DFT results

Calculations on Ba3CoO3I2 [P-6m2, no. 187] with r2SCAN+U yield a cell volume of 488.9 Å³ and a number of formula units Z of 2.
Calculations on ReSSe [P-6m2, no. 187] with PBE+D3(BJ) yield a unit-cell volume (Z = 2) of 106.4 Å³.
With DFT-r2SCAN, we obtain for TiCoNiRh [Pmmm] a unit cell volume of 50.04 Å³, a number of formula units Z of 1 and a volume per atom of 12.51 Å³.
Calculations on RhAsS [Pmn21] with revTPSS yield a unit cell volume of 100.2 Å³, a number of formula units Z of 2 and a volume per atom of 16.70 Å³.
With DFT-r2SCAN, we obtain for VCuSi (vanadium copper silicide) [Pnma, no. 62] a unit cell volume (Z = 4) of 155.5 Å³.
With PET-MAD-S 1.6 (machine-learned potential), we obtain for HfTa2NbC4 (hafnium tantalum niobium carbide) [Cm, no. 8] a unit-cell volume (Z = 2) of 182.7 Å³ and a volume per atom of 11.42 Å³.
With r2SCAN+U, we obtain for LiBa4U3O12 (lithium barium uranium oxide) [Im-3m, no. 229] a volume of the conventional unit cell (Z = 2) of 663.2 Å³ and a volume per atom of 16.58 Å³.
Calculations on InGaS2 [P63mc] with r2SCAN+rVV10 yield a volume of the conventional unit cell of 191.2 Å³, a number of formula units Z of 2 and a volume per atom of 23.90 Å³.
Calculations on magnesium oxide [Fm-3m, no. 225] with PET-OMAD-S (machine-learned potential) yield a unit cell volume of 75.06 Å³ and a number of atoms in the cell of 8.
With MS-B86bl, we obtain for CaTi2Pt2 intermetallic [I4/mmm, no. 139] a cell volume V (10 atoms) of 201.8 Å³.
With DFT-PBEsol, we obtain for KLaHf2O6 [Amm2] a cell volume V of 272.6 Å³, a number of atoms in the cell of 20 and a volume per atom of 13.63 Å³.
Calculations on NaSn2P2 (sodium tin phosphide) [R-3m, no. 166] with DFT-r2SCAN yield a cell volume (hexagonal axes) of 361.9 Å³ and a number of formula units Z of 3.
With DFT-r2SCAN, we obtain for Co3Pt intermetallic [Pm-3m, no. 221] a unit cell volume of 48.81 Å³ and a number of formula units Z of 1.
Calculations on La2CoGaSb (lanthanum cobalt gallium antimonide) [P4/mmm, no. 123] with MACE-MPA-0 (machine-learned potential) yield a unit cell volume of 131.8 Å³ and a number of atoms in the cell of 5.
With DFT-HSE06, we obtain for MnRu2Sb (manganese ruthenium antimonide) [R-3m, no. 166] a unit cell volume (hexagonal axes, Z = 3) of 179.1 Å³ and a volume per atom of 14.93 Å³.
With DFT-HSE06, we obtain for Rh2Ir3Pt3 intermetallic [C222, no. 21] a conventional cell volume of 227.8 Å³, a number of atoms in the cell of 16 and a volume per atom of 14.24 Å³.
With DFT-PBE, we obtain for Zr3Ru2WSi3 (zirconium ruthenium tungsten silicide) [Amm2, no. 38] a cell volume V (18 atoms) of 292.6 Å³.
With r2SCAN+rVV10, we obtain for ZnBe4Te5 [R3m] a unit-cell volume (hexagonal axes, Z = 3) of 705.9 Å³ and a volume per atom of 23.53 Å³.
Calculations on CdZrN2 [R-3m] with r2SCAN+SOC yield a volume of the conventional unit cell (hexagonal axes, 12 atoms) of 154.6 Å³ and a volume per atom of 12.88 Å³.
With DFT-r2SCAN, we obtain for CuAl4 intermetallic [I4/mmm, no. 139] a unit cell volume of 147.7 Å³ and a number of formula units Z of 2.
With r2SCAN+D3(BJ), we obtain for BiIr2NbS8 (bismuth iridium niobium sulfide) [Pmn21, no. 31] a unit cell volume (24 atoms) of 493.8 Å³ and a volume per atom of 20.57 Å³.
With SevenNet-l3i5 (machine-learned potential), we obtain for CeVO4 [I41/amd] a unit cell volume (Z = 4) of 350.2 Å³.
With DFT-r2SCAN, we obtain for Y3Sc2Si3 (yttrium scandium silicide) [P63/mcm, no. 193] a unit cell volume (Z = 2) of 360.3 Å³.
With SG4, we obtain for Nb3Au4 intermetallic [I4/mmm, no. 139] a volume of the conventional unit cell of 239.5 Å³, a number of atoms in the cell of 14 and a volume per atom of 17.11 Å³.